Simulation summary

SnSr2O2S2 (C2/m) by r²SCAN => highest longitudinal-optic (LO) polar mode frequency 672 1/cm
SrLaIr (P21/m) by Eliashberg theory (on r2SCAN's linear response, with PBEsol's spin-orbit correction) => Sommerfeld constant from r2SCAN with any spin-orbit coupling correction included 3.98 mJ/(mol K²), anisotropic Eliashberg Tc with the r2SCAN functional (incl. SOC correction, if any) 0.0 K, electron-phonon mass enhancement parameter λ 0.289, r2SCAN superconducting transition temperature from isotropic Eliashberg theory including any spin-orbit correction 0.0 K, product λ⟨ω²⟩ of EPC constant and mean square phonon frequency in r2SCAN, with any SOC correction 23 meV², logarithmic average phonon frequency ω_log 6.9 meV
InNaFr2F6 (Fm-3m) by PET-MAD-S 1.6 (machine-learned potential) (remark: without LO-TO splitting) => maximum zone-center phonon frequency (no LO-TO splitting) 415 1/cm
I41md NbP(103) on P21/m ZrSe3(001) by r2SCAN+rVV10 with HSE06 band edges (remark: this method failed a lab check: a barrier's change between two metals on one substrate) => electron barrier height 0.285 eV, hole barrier height 0.662 eV
SrAl2O7B2 (R32) by r²SCAN => effective mass of conduction electrons within the a–b plane 0.57 mₑ, electron effective mass along the c axis 0.50 mₑ
SnPd3O8 (P21/c) by perturbation theory (r2SCAN) => AMSET input high-frequency relative permittivity 14.3
ScAgBaSe3 (Cmcm) by r²SCAN => formation energy -1.65 eV/atom
C4H2O4N2 (P21/c) by r2SCAN+rVV10 => energy above hull (E_hull) 145 meV atom⁻¹, cohesive energy per atom 5.38 eV/atom, density ρ 2.08 g/cm3